{"compound": "Te4S", "space_group": "P3221, No. 154", "system": "temperature: 300, bands: hse06, carriers: holes, doping: 19", "method": "AMSET without the carriers' screening of phonons (r2SCAN's bands fitted to HSE06's, with spin-orbit coupling)", "AMSET hole drift mobility at T = 300 K [cm2/V·s]": 108, "μh (AMSET, 300 K, second-best axis) [cm2/V·s]": 109, "relative contribution of polar optical phonons to hole scattering in the pure crystal at 300 K [%]": 78, "hole POP scattering rate at 300 K (undoped crystal) [per ps]": 25.9, "μh (p = 10¹⁹ cm⁻³, 300 K, AMSET) [cm2/V·s]": 81, "σ (p = 10¹⁹ cm⁻³, 300 K, AMSET) [S/cm]": 130}